## Rb2PdP2 (space group Cmcm, orthorhombic), element: Rb
r2SCAN+rVV10, harmonic results
r2SCAN+vdW rms vibrational amplitude of Rb per Cartesian direction at 298 K: 0.156 Å